Computed values

KAu2Zn2 in I4/mmm, No. 139; r2SCAN+rVV10; density ρ: 8.74 g/cm³; cohesion energy: 2.59 eV per atom; electronic density of states at the Fermi level N(EF): 0.347 per eV per atom
Sr2Gd5As3Te4 in I4/mmm; r2SCAN meta-GGA; density ρ: 6.71 g/cm³; formation energy with respect to competing phases: 104 meV atom⁻¹; cohesion energy: 4.68 eV per atom; electronic density of states at the Fermi level N(EF): 0.25 per eV per atom